Computed values

According to PBEsol+SOC, tetragonal FeRh3Al2 [P4/mmm, No. 123] has a net moment per formula unit of 4.16 μB.
According to r2SCAN meta-GGA, Y3Hf2N5 [P63/mmc] has a M_tot per f.u. of 0.00 μB.
According to MS2, monoclinic V4GeSn3 [P2/m, No. 10] (remark: doubtful; another spin order may be lower) has a magnetic moment of 1.38 μB/formula unit.
According to r2SCAN+U, monoclinic MgMnF4 [P21/c, No. 14] has a net moment per formula unit of 0.00 μB.
According to MS2, L11 CoPt [R-3m] has a magnetic moment of 2.11 μB/formula unit.
At the r2SCAN meta-GGA level, monoclinic Zr4Co2In4Sb [P2/m, No. 10] shows a total spin moment of 0.00 μB per formula unit.
At the r2SCAN meta-GGA level, cubic Mg4Al6O12Se [I-43m, No. 217] shows a net magnetic moment of 0.00 μB per formula unit.
According to r2SCAN meta-GGA, GdMn2Ge2 [I4/mmm] (remark: the magnetic order is undecided) has a magnetic moment of 0.00 μB per formula unit.
At the vdW-DF2 level, C14 NbMn2 (remark: in its own antiferromagnetic order) shows a magnetic moment of 0.00 μB per formula unit.
According to r2SCAN meta-GGA, Na3HO [R3c] has a net magnetic moment of 0.00 μB per formula unit.
According to PBE+U, monoclinic MgCoO2 [P21/m, No. 11] has a magnetic moment of 0.00 μB per formula unit.
At the PBEsol+SOC level, monoclinic Ti2Ag3 [C2/m, No. 12] (remark: another spin order may be lower) shows a total magnetic moment per formula unit of 2.32 μB.
According to r2SCAN meta-GGA, rhombohedral V4Mn3Al [R3m, No. 160] has a magnetic moment of 3.50 μB per formula unit.
At the r2SCAN+U+rVV10 level, triclinic Si2Te [P-1, No. 2] shows a M_tot per f.u. of 0.00 μB.
According to DFT (PBE), cubic YFeS3 [Pm-3m, No. 221] (remark: doubtful; another spin order may be lower) has a net moment of 2.72 μB/formula unit.
At the r2SCAN meta-GGA level, tetragonal Sr4Al2Ti2O11 [I4/mmm, No. 139] shows a net moment of 0.00 μB/formula unit.
According to r2SCAN meta-GGA, tetragonal Li4Pt2AlPb [I-42d, No. 122] has a net moment per formula unit of 0.00 μB.
At the SOGGA level, L12 Ni3Co [Pm-3m, No. 221] shows a net moment per formula unit of 3.61 μB.
According to r2SCAN meta-GGA, monoclinic Sr5Pt2Zn5 [C2/m, No. 12] has a net moment of 0.00 μB/formula unit.
At the r2SCAN meta-GGA level, α-LiFeO2-type LiInO2 shows a magnetic moment per formula unit of 0.00 μB.
According to DFT (PBEsol), Ba2Sc8Ir5Al3 [I4/mmm] has a total spin moment per formula unit of 0.00 μB.
At the r2SCANh level, triclinic Ag4BeGa3(SO4)8 [P1, No. 1] (remark: the magnetic order is undecided) shows a magnetic moment of 1.00 μB per formula unit.
At the r2SCAN meta-GGA level, orthorhombic NaSi2N3 [Cmc21, No. 36] shows a net magnetic moment of 0.00 μB per formula unit.
At the r2SCAN meta-GGA level, rhombohedral NaIrF6 [R-3, No. 148] shows a magnetic moment of 0.00 μB/formula unit.
At the r2SCAN meta-GGA level, rock-salt EuSe [Fm-3m] shows a magnetic moment of 6.99 μB per formula unit.
At the DFT (PBEsol) level, monoclinic Fe3CoNi8 [P2/m, No. 10] (remark: another spin order may be lower) shows a net magnetic moment of 14.69 μB/formula unit.
According to r2SCAN+U, AgMn3O6 [C2/m] (remark: the magnetic order is undecided) has a magnetic moment of 10.0 μB per formula unit.
According to r2SCAN meta-GGA, tetragonal Mn2Co4GaSn [P4/mmm, No. 123] has a magnetic moment per formula unit of 9.75 μB.
According to r2SCAN+U, rhombohedral NiRhO3 [R-3, No. 148] has a magnetic moment of 1.0 μB per formula unit.
At the r2SCAN+rVV10 level, Mg(OH)2 [Pmn21] shows a M_tot per f.u. of 0.00 μB.
According to r2SCAN meta-GGA, tetragonal Sr2ZrMnO6 [P4/mmm, No. 123] (remark: not the ground state) has a net magnetic moment of 3.0 μB/formula unit.
According to r2SCAN meta-GGA, cubic Ti6IrPt [Pm-3, No. 200] has a total magnetic moment of 0.8 μB/formula unit.